Calculated properties

formula, space group, method, result
orthorhombic Hf8AlGaGe2B4, "Imm2, orthorhombic", PET-OMat-S (machine-learned potential), conventional cell volume 559.1 Å³; number of formula units Z 2; volume per atom 17.47 Å³
tetragonal CsAl5S8 (cesium aluminum sulfide), "I-4m2, tetragonal", r²SCAN, conventional cell volume 640.6 Å³; number of atoms in the cell 28
orthorhombic intermetallic BaPdAl, "Pbcm, orthorhombic", r²SCAN, conventional cell volume (12 atoms) 301.3 Å³
Al4SbAs3, P-43m, r²SCAN, conventional cell volume (8 atoms) 195.5 Å³
rhombohedral Tl3AsTe3, "R3m, rhombohedral", PBEsol, conventional cell volume (hexagonal axes) 671.9 Å³; number of atoms in the cell 21
cubic K6OTe2, "Fm-3m, cubic", LDA, conventional cell volume 1093 Å³; number of formula units Z 4; volume per atom 30.35 Å³
hexagonal TiMoTe4 (titanium molybdenum telluride), "P-6m2, hexagonal", rev-vdW-DF2, conventional cell volume 156.4 Å³; number of formula units Z 1
In2PAs, P-4m2, optB88-vdW, conventional cell volume 111.6 Å³; number of formula units Z 1
tetragonal NaGaO2 (sodium gallate), "I-42d, tetragonal", PBEsol, conventional cell volume 207.3 Å³; number of formula units Z 4; volume per atom 12.96 Å³
cubic intermetallic AlSn, "Pm-3m, cubic", PBE, conventional cell volume 45.49 Å³; number of formula units Z 1
orthorhombic CTe2 (carbon ditelluride), "Pnma, orthorhombic", PBEsol+D3(BJ), conventional cell volume 313.0 Å³; number of formula units Z 4
Mg2CoCu3, R-3m, HSE06, "conventional cell volume (hexagonal axes, Z = 3) 251.9 Å³"
Sr18Fe6Ru3O34, C2/m, r²SCAN+U, conventional cell volume (Z = 2) 1717 Å³
monoclinic intermetallic AuCu4Ag2In2, "C2/m, monoclinic", GAM, conventional cell volume 305.5 Å³; number of atoms in the cell 18; volume per atom 16.97 Å³
Cd3SeS2, Imm2, r²SCAN, conventional cell volume 317.8 Å³; number of formula units Z 2; volume per atom 26.49 Å³
RuAl, P4/mmm, LDA, conventional cell volume (2 atoms) 25.88 Å³; volume per atom 12.94 Å³
tetragonal intermetallic MgYAgAu, "I4/mmm, tetragonal", PBEsol, conventional cell volume (16 atoms) 322.4 Å³; volume per atom 20.15 Å³
cubic Zr2W2O7 (zirconium tungsten oxide), "Fd-3m, cubic", r²SCAN+U, conventional cell volume 1018 Å³; number of formula units Z 8; volume per atom 11.57 Å³
Li3Ag5, P3m1, PET-OMat-S (machine-learned potential), conventional cell volume (8 atoms) 138.7 Å³
α-CdSO4, Pmn21, SevenNet-0 (machine-learned potential), conventional cell volume 156.8 Å³; number of formula units Z 2
BaSrTi2O6, Fm-3m, CHGNet 0.3.0 (machine-learned potential), conventional cell volume 508.1 Å³; number of atoms in the cell 40; volume per atom 12.70 Å³
cubic Ti6Ga2C (titanium gallium carbide), "Fm-3m, cubic", PBEsol, conventional cell volume (36 atoms) 531.9 Å³
CaMgW2S8, I-4, PBEsol, conventional cell volume (Z = 2) 535.5 Å³; volume per atom 22.31 Å³
LaZn2AlGe, Imm2, r²SCAN, conventional cell volume (10 atoms) 195.7 Å³; volume per atom 19.57 Å³